As2 Sb1 Se3 Y6 (C2/m, no. 12) by r2SCAN+rVV10 => CIELAB lightness L* 53, CIELAB a* -1, CIELAB yellow-blue coordinate b* -13, CIELAB chroma C* 13
Ga2 Hf1 Pd7 (I4/mmm, no. 139) by r2SCAN => CIELAB lightness L* 82, CIELAB a* -2, CIELAB yellow-blue coordinate b* 1, CIELAB chroma C* 2
Ni2 Si3 Sr3 (Cmcm, no. 63) by r2SCAN => CIELAB lightness L* 70, CIELAB a* 4, CIELAB yellow-blue coordinate b* 3, CIELAB chroma C* 5
In8 La3 Ni3 (C2/m, no. 12) by r2SCAN => CIELAB lightness L* 79, CIELAB a* 1, CIELAB yellow-blue coordinate b* 2, CIELAB chroma C* 2
Ga1 In2 Mg7 (P3m1, no. 156) by r2SCAN => CIELAB lightness L* 89, CIELAB a* -2, CIELAB yellow-blue coordinate b* -2, CIELAB chroma C* 3
Ca2 Ga3 In1 Zn4 (P-4m2, no. 115) by r2SCAN => CIELAB lightness L* 80, CIELAB a* -4, CIELAB yellow-blue coordinate b* 2, CIELAB chroma C* 4
Co1 Ni2 Sc3 (P4/mmm, no. 123) by r2SCAN => CIELAB lightness L* 68, CIELAB a* 2, CIELAB yellow-blue coordinate b* -3, CIELAB chroma C* 3
As1 Ba2 In2 Sn2 (C2/m, no. 12) by r2SCAN => CIELAB lightness L* 77, CIELAB a* 1, CIELAB yellow-blue coordinate b* -2, CIELAB chroma C* 2